Calculated properties

NiGeF6 (P-31c); r2SCAN+U; nearest neighbours (Ge–F): 1.80 Å; nearest neighbours (Ni–F): 2.01 Å
Y₃Zn₂Ga₇ (Cmmm); r2SCAN; nearest neighbours (Zn–Ga): 2.40 Å; nearest neighbours (Y–Ga): 2.94 Å
Sn3W(PO4)6 (R3); r2SCAN; nearest neighbours (P–O): 1.51 Å; nearest neighbours (W–O): 1.89 Å; nearest neighbours (Sn–O): 2.00 Å
Y₂Zr₃Ga₄ (P2₁/c); r2SCAN; nearest neighbours (Ga–Ga): 2.58 Å; nearest neighbours (Zr–Ga): 2.76 Å; nearest neighbours (Y–Ga): 2.98 Å
La₄Pd₅Pt₂ (P2/m); r2SCAN; nearest neighbours (Pt–Pt): 2.75 Å; nearest neighbours (Pd–Pt): 2.76 Å; nearest neighbours (Pd–Pd): 2.77 Å; nearest neighbours (La–Pd): 2.91 Å
CuAlGe (F-43m); r2SCAN; nearest neighbours (Cu–Al): 2.49 Å; nearest neighbours (Cu–Ge): 2.49 Å
Ba₂SnF₈ (C2/m); r2SCAN; nearest neighbours (Sn–F): 1.94 Å; nearest neighbours (Ba–F): 2.56 Å
Li₄BiCoO₆ (C2); r2SCAN+U; nearest neighbours (Co–O): 1.93 Å; nearest neighbours (Li–O): 1.97 Å; nearest neighbours (Bi–O): 2.09 Å
Ba4Ta3VO12 (Im-3m); r2SCAN+U; nearest neighbours (Ta–O): 1.97 Å; nearest neighbours (V–O): 2.12 Å; nearest neighbours (Ba–O): 2.89 Å
MgNi₂IrC (P4/mmm); r2SCAN; nearest neighbours (Ni–C): 1.93 Å; nearest neighbours (Ir–C): 1.98 Å; nearest neighbours (Mg–Ir): 2.73 Å
Cs₅LiBi₂ (P6₃/mmc); r2SCAN+rVV10; nearest neighbours (Li–Bi): 2.68 Å; nearest neighbours (Cs–Li): 3.84 Å; nearest neighbours (Cs–Bi): 3.85 Å
Sr3ScTi2O9 (P-3m1); r2SCAN; nearest neighbours (Ti–O): 1.91 Å; nearest neighbours (Sc–O): 2.06 Å; nearest neighbours (Sr–O): 2.79 Å
Cu₃Ga₃Te₄Se₂ (Cc); r2SCAN+rVV10; nearest neighbours (Cu–Se): 2.40 Å; nearest neighbours (Ga–Se): 2.46 Å; nearest neighbours (Cu–Te): 2.54 Å; nearest neighbours (Ga–Te): 2.59 Å
orthorhombic HgO; r2SCAN+rVV10; nearest neighbours (Hg–O): 2.03 Å
Mg(BF4)F (C2/c); r2SCAN; nearest neighbours (B–F): 1.39 Å; nearest neighbours (Mg–F): 1.88 Å
CmHI₂ (R3m); r2SCAN+rVV10; nearest neighbours (Cm–H): 2.34 Å; nearest neighbours (Cm–I): 3.17 Å
NbFeRhGa (F-43m); r2SCAN; nearest neighbours (Fe–Ga): 2.64 Å; nearest neighbours (Nb–Fe): 2.64 Å; nearest neighbours (Nb–Rh): 2.64 Å
C₁₄H₁₈I₂N₂ (P2₁/c); r2SCAN+rVV10; nearest neighbours (C–H): 1.08 Å; nearest neighbours (C–N): 1.34 Å; nearest neighbours (C–C): 1.37 Å; nearest neighbours (H–I): 2.87 Å
K₂Tl₂HgBr₆ (C2/m); r2SCAN+rVV10; nearest neighbours (Hg–Br): 2.83 Å; nearest neighbours (K–Br): 3.23 Å; nearest neighbours (Tl–Br): 3.23 Å
RhIBr₂ (C2/m); r2SCAN+rVV10; nearest neighbours (Rh–Br): 2.49 Å; nearest neighbours (Rh–I): 2.63 Å
carobbiite (KF); r2SCAN; nearest neighbours (K–F): 2.66 Å
Ir₅Ga₄Al (P4/mmm); r2SCAN; nearest neighbours (Ir–Al): 2.59 Å; nearest neighbours (Ir–Ga): 2.60 Å
SrCa3Ag4 (P4/mmm); r2SCAN; nearest neighbours (Ca–Ag): 3.17 Å; nearest neighbours (Sr–Ag): 3.31 Å
PdPt2AuO6 (Cmmm); r2SCAN; nearest neighbours (Pd–O): 1.99 Å; nearest neighbours (Pt–O): 2.02 Å; nearest neighbours (Au–O): 2.28 Å
Cs₂Au₂UTe₄ (C2/m); r2SCAN+rVV10; nearest neighbours (Au–Te): 2.68 Å; nearest neighbours (U–Te): 3.12 Å; nearest neighbours (Cs–Te): 3.86 Å
C8H11ClOPtS (P-1); r2SCAN+rVV10; nearest neighbours (H–C): 1.08 Å; nearest neighbours (C–C): 1.39 Å; nearest neighbours (O–S): 1.47 Å; nearest neighbours (Pt–C): 1.99 Å; nearest neighbours (Pt–Cl): 2.38 Å
Ba₂Pd₄AuSb₃ (P-4m2); r2SCAN; nearest neighbours (Pd–Sb): 2.68 Å; nearest neighbours (Pd–Au): 2.72 Å; nearest neighbours (Ba–Au): 3.53 Å
Sr₂Pd₂In (Fdd2); r2SCAN; nearest neighbours (Pd–In): 2.70 Å; nearest neighbours (Sr–Pd): 3.22 Å
Pd₂RhTe₂ (Ibam); r2SCAN; nearest neighbours (Rh–Te): 2.59 Å; nearest neighbours (Pd–Te): 2.63 Å
Tl₂AgSbCl₆ (P2₁/c); r2SCAN+rVV10; nearest neighbours (Sb–Cl): 2.65 Å; nearest neighbours (Ag–Cl): 2.69 Å; nearest neighbours (Tl–Cl): 3.20 Å
TlHgRhF₆ (P312); r2SCAN; nearest neighbours (Rh–F): 1.98 Å; nearest neighbours (Hg–F): 2.33 Å; nearest neighbours (Tl–F): 2.75 Å
La₄CO₃ (P2/c); r2SCAN; nearest neighbours (La–C): 2.56 Å; nearest neighbours (La–O): 2.60 Å